DFT results

r2SCAN+rVV10 run on NaF(100)/hexagonal BN(0001), coincidence cell 2 finished: work of separation = 0.285 J/m², shortest distance across = 2.98 Å, interface dipole = -0.246 eV
r2SCAN+rVV10 run on In(101)/InSiTe3(0001) (remark: this method failed a lab check: work of separation) finished: work of separation = 0.456 J/m²
r2SCAN+rVV10 run on SrBi2Ta2O9(100)/Si(100) finished: work of separation = 2.97 J/m², shortest distance across = 1.63 Å, interface dipole = -1.78 eV
r2SCAN+rVV10 run on IrGe(001)/CaO(100) (remark: this method failed a lab check: work of separation) finished: work of separation = 1.14 J/m²
r2SCAN+rVV10 run on Ba2ZrO4(001)/CdTe(100) finished: work of separation = 0.62 J/m², shortest distance across = 2.18 Å, interface dipole = -2.35 eV
r2SCAN+rVV10 run on MgI2(0001)/InP(111)B finished: work of separation = 0.253 J/m², shortest distance across = 3.50 Å, interface dipole = -0.576 eV
r2SCAN+rVV10 run on Ag2O(110)/InP(110) finished: work of separation = 1.56 J/m², shortest distance across = 1.59 Å, interface dipole = 0.266 eV
r2SCAN+rVV10 run on IrO2(100)/RuO2(100), coincidence cell 4 finished: work of separation = 4.79 J/m², shortest distance across = 1.93 Å, contact potential = 0.330 eV
r2SCAN+rVV10 run on Ag(100)/MgF2(100) (remark: this method failed a lab check: work of separation) finished: work of separation = 0.348 J/m²
r2SCAN+rVV10 run on I4/mcm CuAl2(211) on Cm ScAl3N4(010) [wurtzite (11-20)] (remark: this method failed a lab check: work of separation) finished: work of separation = 2.03 J/m²
r2SCAN+rVV10 run on Pm-3m LaPb3(110) on F-43m BAs(110), fit 3 (remark: this method failed a lab check: work of separation) finished: work of separation = 1.76 J/m²
r2SCAN+rVV10 run on I-42d MgGeP2(110) on I-42d AgAlSe2(110), fit 2 finished: work of separation = 0.90 J/m², shortest distance across = 2.29 Å, interface dipole = -0.08 eV
r2SCAN+rVV10 run on rhombohedral MoS2(0001)/NaScO2(0001) finished: work of separation = 0.41 J/m², shortest distance across = 3.04 Å, interface dipole = 2.47 eV
r2SCAN+rVV10 run on SrIn2P2(0001)/trigonal La2O3(0001) finished: work of separation = 0.756 J/m², shortest distance across = 3.24 Å, interface dipole = 0.425 eV
r2SCAN+rVV10 run on Al4CO4(010)/TiO2(100) (P4_2/mnm) finished: work of separation = 1.34 J/m², shortest distance across = 1.80 Å, interface dipole = 0.610 eV
r2SCAN+rVV10 run on Cr(110) on Sr-ended SrZrO3(010) (orthorhombic perovskite structure) (remark: this method failed a lab check: a work of adhesion's change between two substrates) finished: work of separation = 1.13 J/m², work of adhesion (at most twice the metal's surface energy) = 1.13 J/m², contact angle = 130 degrees